With r2SCAN+rVV10, we obtain for orthorhombic ordered RbI₀.₇₅Cl₀.₂₅ (Cmmm, orthorhombic) an average volume of rubidium atoms by Bader partitioning of 30.4 Å³, an average volume of iodine atoms by Bader partitioning of 62.7 Å³ and an average volume of chlorine atoms by Bader partitioning of 44.4 Å³.
Calculations on rhombohedral Mn₃Cu₃Se₈ (R3̄m, rhombohedral) (120° spin configuration) with HSE yield a calculated band gap of 0.00 eV.
With r²SCAN, we obtain for tetragonal Ba₂PdAg₃Sn₄ (P4̄m2, tetragonal) an average Ba Bader charge of 1.29 e, an average Pd Bader charge of -0.73 e, an average Ag Bader charge of -0.52 e and an average Sn Bader charge of -0.08 e.
With r²SCAN, we obtain for Na3VO4 (I-42m) a net spin moment of 0.00 μB per atom.
With r2SCAN+rVV10, we obtain for trigonal CoBi₂O₆ (P3̄1m, trigonal) (+1.6% [0001] uniaxial strain) a calculated band gap of 0.00 eV.
With r²SCAN, we obtain for orthorhombic TiPdPt (Pnma, orthorhombic) a shear modulus G of 56.0 GPa, an E of 154 GPa, a Poisson's coefficient ν of 0.37, a volumetric mass density of 12.7 g/cm3, a bulk modulus under hydrostatic loading of 201 GPa and an elastic anisotropy index Aᵁ of 0.44.
With r²SCAN, we obtain for monoclinic Co₂Pd₇Te₆ (C2, monoclinic) a shear modulus G of 32 GPa and an E of 84 GPa.
With r²SCAN, we obtain for AgPb3Br6Cl2 (C2/m) a site-averaged Ag spin moment (incl. induced contributions) of 0.85 Bohr magnetons.
With GGA-PBEsol, we obtain for trigonal ordered Cs₀.₅Na₀.₅AgTe (P3̄m1, trigonal) (remark: doubtful) a static dielectric constant κ of 15.4.
With r2SCAN+U shifted to the HSE06 gap, we obtain for orthorhombic praseodymium chromite (Pnma, orthorhombic) an index of refraction for a-polarized light (589 nm) of 2.20, a refractive index nb at 589 nm of 2.18 and a refractive index for 589 nm light polarised parallel to the c-axis of 2.21.
Calculations on rhombohedral lanthana (R3̄, rhombohedral) with r²SCAN yield an elastic constant C11 of 199 GPa, an elastic constant C12 of 94.0 GPa, an elastic constant C13 of 47.7 GPa, an elastic constant C33 of 107 GPa, an elastic constant C44 of 37.4 GPa and an elastic constant C14 of 4.1 GPa.
Calculations on orthorhombic NbV₂C (Cmcm, orthorhombic) with GGA-PBEsol yield a DOS within ~0.2 eV of EF of 0.516 states/eV per atom, a Hill-averaged shear modulus GH of 153.1 GPa, a VRH Young's modulus of 384.4 GPa, an isotropic Poisson ratio (VRH) of 0.255, a vL (polycrystal) of 7.931 km/s and a polycrystalline shear wave velocity of 4.547 km/s.
Calculations on interstitial O in ZnSb2O6 (P42/mnm) with r2SCAN with HSE06 band edges yield an unpaired electron number in the q = +2 state of 0.00, an unpaired electron number in the q = +1 state of 1 and an unpaired electron number in the q = 0 state of 0.00.
With r2SCAN+rVV10, we obtain for a film of magnesium oxide (100) [Fm3̄m] on copper aluminum disulfide (110) [I4̄2d] an ideal work of separation (W_sep) of 0.572 J m-2, a shortest interfacial contact distance of 1.79 angstrom and an interface dipole of -1.32 eV.
Calculations on Ag2MgSiO4 (I-4) with r2SCAN0 yield a calculated Eg (direct) of 3.818 eV and a median photon energy of the optical transitions of 11.50 eV.
Calculations on tetragonal AuCu₄ (I4/mmm, tetragonal) with GGA-PBEsol yield a volumetric mass density of 11.93 g/cm3, a mean nearest-neighbour (NN) spacing of 2.527 angstrom, a lattice parameter a of 2.697 angstrom and a ⟨dNN⟩ (Cu site, 12-fold coordination) of 2.593 angstrom.
Calculations on Fe7Ge4 (Cmcm) with r²SCAN (remark: the magnetic order is undecided) yield a maximum on-site magnetic moment of 2.80 Bohr magnetons, a saturation magnetisation μ_0M_s of 1.03 T, an absolute DOS spin polarization at EF of 60 % and a lowest energy among non-FM spin configurations, referenced to FM of -1 meV per magnetic atom.
Calculations on rhombohedral KZn₄P₃ (R3̄m, rhombohedral) with r²SCAN yield a compression modulus of 57 GPa.
With r²SCAN, we obtain for monoclinic Ti₄Nb₅In₂ (C2/m, monoclinic) a L* (CIELAB colour) of 80, a colour parameter a* of 1, a CIELAB b* (+ yellow, − blue) of 4 and a CIE 1976 a,b chroma of 4.
With r2SCAN+rVV10, we obtain for trigonal KLiPtBr₆ (P312, trigonal) an E_f of -1.00 eV per atom.
Calculations on tetragonal Ag₇Cu₃ (P4/mmm, tetragonal) with EAM (force field) yield an average volume per atom of 15.5 Å3/atom.
Calculations on trigonal AgCu₃Au₃In (P3m1, trigonal) (superlattice, 2/2 stacking) with PET-MAD-S 1.6 (machine-learned potential) yield a compression modulus of 106 GPa.
Calculations on tetragonal BaCa₄Co₂N₄ (P4/ncc, tetragonal) with r²SCAN yield an elastic constant C11 of 111 GPa, an elastic constant C12 of 46.0 GPa, an elastic constant C13 of 43.3 GPa, an elastic constant C33 of 155 GPa, an elastic constant C44 of 29.5 GPa and an elastic constant C66 of 38.0 GPa.
With HSE, we obtain for triclinic Fe₃IBr₇ (P1, triclinic) a magnitude of the largest Fe magnetic moment within atomic spheres of 4.03 Bohr magnetons, a magnitude of the largest I magnetic moment within atomic spheres of 0.23 Bohr magnetons and a magnitude of the largest Br magnetic moment within atomic spheres of 0.19 Bohr magnetons.
Calculations on C12H12F3NO3S (P1) with HSE yield a calculated Eg^dir of 5.02 eV and a calculated fundamental gap including spin–orbit effects of 5.02 eV.
With r2SCAN with HSE06 band edges, we obtain for the hydrogen interstitial in trigonal CaCu₂S₂ (P3̄m1, trigonal) (at the chemical potential limit most favorable to the defect) a formation energy at the VBM for charge state +1 of 1.26 eV, a formation energy at the VBM for charge state 0 of 2.21 eV and a formation energy at the VBM for charge state -1 of 3.40 eV.
With r2SCANh, we obtain for orthorhombic ordered CdTe₀.₇₅Se₀.₂₅ (Pmm2, orthorhombic) an average volume per atom of 33.4 Å3/atom.
With r²SCAN, we obtain for CsCF5 (Amm2) a first-neighbor distance r(C–F) of 1.32 angstrom and a first-neighbor distance r(Cs–F) of 2.77 angstrom.
With r2SCAN+U, we obtain for monoclinic Na₃Fe₅O₉ (C2/c, monoclinic) a first-neighbor distance r(Fe–O) of 1.85 angstrom and a first-neighbor distance r(Na–O) of 2.26 angstrom.
Calculations on rhombohedral Ti₂W₂C₃ (R3̄m, rhombohedral) with r²SCAN yield an average volume per atom of 11.1 Å3/atom.
Calculations on a (105) slab of tetragonal LiCu₂NbS₄ (I4̄, tetragonal) with r²SCAN yield a specific surface energy of 0.35 J m-2.
With r²SCAN, we obtain for cubic CuCo₄GaSe₈ (F4̄3m, cubic) an elastic constant C11 of 150 GPa, an elastic constant C12 of 70.1 GPa and an elastic constant C44 of 59.3 GPa.